DFT results

With HSEsol, we obtain for CuCs₂Sb (No. 63) a volume of the conventional unit cell of 622.4 Å³, a number of formula units Z of 4 and a volume per atom of 38.90 Å³.

With BEEF-vdW, we obtain for PbAg₈ (No. 139) a volume of the conventional unit cell of 358.3 Å³ and a number of atoms in the cell of 18.

Calculations on Ta3CoGe2C (Fd-3m) with r2SCAN yield a unit-cell volume of 1529 Å³ and a number of atoms in the cell of 112.

With PET-OMat-S+D3(BJ) (machine-learned potential), we obtain for InCdPS (No. 160) a volume of the conventional unit cell (hexagonal axes, 12 atoms) of 305.0 Å³ and a volume per atom of 25.42 Å³.

Calculations on Cu2InGaO4 (P-3m1) with r2SCANh yield a unit cell volume of 97.44 Å³ and a number of atoms in the cell of 8.

Calculations on thortveitite-type Mn₂P₂O₇ with PBEsol (remark: not the ground state) yield a cell volume V of 250.1 Å³, a number of formula units Z of 2 and a volume per atom of 11.37 Å³.

With PET-OMAD-S (machine-learned potential), we obtain for SnSi2Ge3C6 (Cm) a cell volume V (Z = 2) of 287.9 Å³.

With r2SCAN, we obtain for TlZr₂B₃ (No. 164) a unit-cell volume (Z = 2) of 164.9 Å³ and a volume per atom of 13.74 Å³.

Calculations on B2 CuPd (No. 221) with SCAN yield a unit cell volume of 26.37 Å³ and a number of atoms in the cell of 2.

With r2SCAN, we obtain for Os₂AgNaO₆ (No. 13) a volume of the conventional unit cell of 222.2 Å³ and a number of atoms in the cell of 20.

With PBEsol, we obtain for AuCr₂ (No. 139) (remark: doubtful) a unit cell volume (6 atoms) of 79.89 Å³.

Calculations on Sc₃SiS₂ (No. 71) with r2SCAN yield a cell volume V of 224.4 Å³, a number of atoms in the cell of 12 and a volume per atom of 18.70 Å³.

With PET-MAD-S 1.6 (machine-learned potential), we obtain for ordered Sr₀.₅Ca₀.₅TiO₃ (No. 123) a volume of the conventional unit cell (10 atoms) of 116.6 Å³.

With PBEsol, we obtain for Fe₅B₂Si (No. 140) a unit-cell volume of 303.7 Å³ and a number of atoms in the cell of 32.

With r2SCAN+D4, we obtain for CuAl₂O₄H (No. 11) a volume of the unit cell (Z = 2) of 140.2 Å³ and a volume per atom of 8.760 Å³.

Calculations on NaFe3O5 (Pnnm) with r2SCAN+U yield a unit cell volume (Z = 4) of 389.9 Å³.

Calculations on Ba4MnTiO8 (Cmmm) with r2SCAN+U yield a volume of the unit cell (28 atoms) of 418.6 Å³.

With r2SCAN+D3(BJ), we obtain for SnZrHfSe₆ (No. 149) a conventional cell volume (9 atoms) of 234.2 Å³.

With PBEsol, we obtain for Mo₂C (No. 58) a cell volume (Z = 2) of 73.08 Å³.

Calculations on Zr2Ta3Si (P63/mmc) with r2SCAN yield a unit-cell volume (Z = 2) of 230.5 Å³ and a volume per atom of 19.21 Å³.

Calculations on monoclinic GaTlSe₂ with optB88-vdW yield a conventional cell volume (Z = 16) of 1839 Å³.

Calculations on rutile GeO₂ (No. 136) with PBEsol yield a volume of the conventional unit cell of 56.55 Å³ and a number of atoms in the cell of 6.

Calculations on C9H6FNO3S (P-1) with r2SCAN+D3(BJ)-ATM yield a volume of the unit cell of 443.8 Å³ and a number of atoms in the cell of 42.

With HSE06, we obtain for Au2ZnSiSe4 (Pmn21) a unit cell volume of 404.0 Å³, a number of formula units Z of 2 and a volume per atom of 25.25 Å³.

Calculations on FeSr₂F₆ (No. 64) with PBE yield a unit cell volume (36 atoms) of 572.4 Å³ and a volume per atom of 15.90 Å³.

With PET-OMAD-S (machine-learned potential), we obtain for Ag₂Pt₃ (No. 12) a volume of the unit cell of 154.9 Å³ and a number of formula units Z of 2.

With MACE-MPA-0 (machine-learned potential), we obtain for ZrTiO4 (I41md) a cell volume (24 atoms) of 287.6 Å³.

Calculations on sulvanite-type NbCu₃Se₄ with vdW-DF2 yield a unit-cell volume (Z = 1) of 204.6 Å³ and a volume per atom of 25.58 Å³.

With PBEsol, we obtain for Hf4LiCu (Cmmm) a cell volume V (12 atoms) of 221.8 Å³.

Calculations on HgTl₂SiSe₄ (No. 121) with HSEsol yield a conventional cell volume of 421.3 Å³ and a number of atoms in the cell of 16.

With PBEsol, we obtain for La2FeAlC (P4/mmm) a volume of the conventional unit cell (Z = 1) of 103.0 Å³.

Calculations on CaCu5-type Cu₅Gd with PBEsol yield a conventional cell volume of 86.68 Å³ and a number of formula units Z of 1.